Simulation summary

With r2SCAN, we obtain for cubic InCu₄Mg(110) [F4̄3m] (top layer a half-occupied layer of Cu, then MgCu₂In) a directionally averaged tensile surface stress of 0.8 N/m.